{"compound": "glassy W72Ti28", "method": "r²SCAN", "remark": "a learned potential made the glass; some cells are partly ordered; this method failed its lab check", "thermal conductivity at 100 K [W/(m·K)]": 2.12, "thermal conductivity at 150 K [W/(m·K)]": 3.02, "thermal conductivity at 200 K [W/(m·K)]": 3.88, "thermal conductivity at 250 K [W/(m·K)]": 4.73, "thermal conductivity at 400 K [W/(m·K)]": 7.29, "thermal conductivity at 500 K [W/(m·K)]": 9.01}